DFT results

formula  space group  theory  remark  result
BaGe2HfO7  C2  r2SCAN meta-GGA  signs depend on the cell's orientation  lattice contribution to the linear electro-optic coefficient r32 -1.79 pm/V; lattice contribution to the linear electro-optic coefficient r43 -1.76 pm/V; lattice contribution to the linear electro-optic coefficient r41 1.02 pm/V; lattice contribution to the linear electro-optic coefficient r12 -0.93 pm/V; lattice contribution to the linear electro-optic coefficient r52 0.45 pm/V; lattice contribution to the linear electro-optic coefficient r61 0.33 pm/V
Br2NbSe2  C2/m  r2SCAN+rVV10  -  vertical distance between the top and bottom atoms of a layer 4.36 Å; single-layer strain on separation from the parent crystal 0.0 %; basal spacing of the crystal 6.60 Å; shortest interlayer contact 3.59 Å